formula  space group  functional  remark  result
triclinic NbWO5  P-1, #2  r2SCAN+U  -  unit cell volume 167.4 Å³; number of formula units Z 2
monoclinic HfZrF8  C2, #5  rev-vdW-DF2  -  unit cell volume 229.8 Å³; number of formula units Z 2
MgLaPt2P2  P-3m1  HSE06  -  unit cell volume 111.9 Å³; number of formula units Z 1; volume per atom 18.64 Å³
Al4GeAs4O18  Cmm2  r2SCAN  -  unit cell volume (108 atoms) 970.9 Å³
Hf4Ni7Ge6  Im-3m  MACE-MPA-0 (machine-learned potential)  -  unit cell volume (34 atoms) 493.5 Å³; volume per atom 14.51 Å³
tetragonal CuAlO2 (copper aluminum dioxide)  P4mm, #99  AM05  doubtful  unit cell volume 41.53 Å³; number of formula units Z 1
CuI  Pnma  vdW-DF3-opt2  -  unit cell volume 207.8 Å³; number of formula units Z 4
monoclinic AlCl3 (aluminium trichloride)  C2/m, #12  PBE+D3(BJ)  -  unit cell volume 357.8 Å³; number of formula units Z 4
tetragonal RuCu  P4mm, #99  HSE06  -  unit cell volume (Z = 3) 76.74 Å³
rhombohedral GePbC2  R3m, #160  PBEsol  -  unit cell volume (hexagonal axes, Z = 3) 207.6 Å³; volume per atom 17.30 Å³
orthorhombic SiNBr  Pbca, #61  rev-vdW-DF2  -  unit cell volume 458.2 Å³; number of formula units Z 8
orthorhombic TlInCl2  Amm2, #38  r2SCAN+rVV10  -  unit cell volume 230.9 Å³; number of atoms in the cell 8
Ba3Mn2RuO9  R-3m  r2SCAN  -  unit cell volume (hexagonal axes) 598.0 Å³; number of atoms in the cell 45
orthorhombic Sr2Au3Ga  Pmm2, #25  HSE06  -  unit cell volume 154.0 Å³; number of atoms in the cell 6
monoclinic C14H4S12  P2_1, #4  PET-MAD-S 1.6+D3(BJ) (machine-learned potential)  -  unit cell volume 939.4 Å³; number of atoms in the cell 60; volume per atom 15.66 Å³
tetragonal NbWCSi  P4/mmm, #123  PBE  -  unit cell volume (Z = 1) 54.64 Å³; volume per atom 13.66 Å³
cubic perovskite caesium manganese chloride  -  HSE06  -  unit cell volume (5 atoms) 135.2 Å³
monoclinic InTiSBr5  P2/m, #10  r2SCAN+rVV10  -  unit cell volume 462.2 Å³; number of atoms in the cell 16
monoclinic Ti2TaNbO8  Pm, #6  PBEsol  -  unit cell volume (12 atoms) 132.7 Å³; volume per atom 11.06 Å³
monoclinic Rb2I2BrCl  Cm, #8  r2SCAN  -  unit cell volume (12 atoms) 525.3 Å³; volume per atom 43.78 Å³
hexagonal KLiTe  P-6m2, #187  r2SCAN+rVV10  -  unit cell volume (Z = 1) 93.87 Å³
hexagonal Co6BSn2  P-62m, #189  r2SCAN  doubtful  unit cell volume (9 atoms) 113.9 Å³
cubic LiH (lithium hydride)  Fm-3m, #225  PBEsol  -  unit cell volume (8 atoms) 62.71 Å³
orthorhombic MnCo2Ni  Pmma, #51  PBE  -  unit cell volume 88.05 Å³; number of atoms in the cell 8
MgSn2S2Se  I4/mmm  r2SCAN  -  unit cell volume (Z = 2) 287.0 Å³
rhombohedral MgB12H12 (magnesium dodecahydrododecaborate)  R3, #146  r2SCAN  -  unit cell volume (hexagonal axes) 669.8 Å³; number of formula units Z 3
triclinic BaAu2SnSeS3  P1, #1  HISS  -  unit cell volume 221.0 Å³; number of formula units Z 1; volume per atom 27.62 Å³
TaTi3O8  Pmmm  r2SCAN  -  unit cell volume 130.2 Å³; number of atoms in the cell 12
monoclinic CuP2 (copper diphosphide)  P2_1/c, #14  r2SCAN+rVV10  -  unit cell volume 189.7 Å³; number of formula units Z 4
Ag12Mo4O17  P2/m  r2SCAN  -  unit cell volume (Z = 1) 491.7 Å³; volume per atom 14.90 Å³
rhombohedral InGaZnO4 (indium gallium zinc oxide)  R3m, #160  r2SCAN  -  unit cell volume (hexagonal axes, 21 atoms) 244.5 Å³; volume per atom 11.64 Å³
AlGaAs2  P3m1  PBE  -  unit cell volume 94.40 Å³; number of formula units Z 1